First-principles data

r2SCAN+rVV10 gives MgSn2(BO3)2 (P-3) a net moment per formula unit of 0.00 μB.
r2SCAN+rVV10 predicts that trigonal LiLuMg12Se13S (P3m1) has a net moment per formula unit of 0.00 μB.
SCAN predicts that trigonal VPtS4 (P-3m1) (remark: another spin order may be lower) has a magnetic moment per formula unit of 1.01 μB.
HSE06+D3 predicts that monoclinic TaNbO4Br2 (Cm) has a total magnetic moment of 0.00 μB per formula unit.
r2SCAN+rVV10 predicts that orthorhombic CsInBiSb (Cmme) has a net moment of 0.00 μB/formula unit.
r²SCAN gives MnSb2 (I4/mcm) a net magnetic moment per formula unit of 0.00 μB.
PBEsol predicts that CrMn2Cu (Fm-3m) (remark: doubtful; another spin order may be lower) has a net magnetic moment per formula unit of 2.98 μB.
r²SCAN gives hexagonal PmPdAs (P63/mmc) (remark: 4f moments left out) a total magnetic moment of 0.00 μB/formula unit.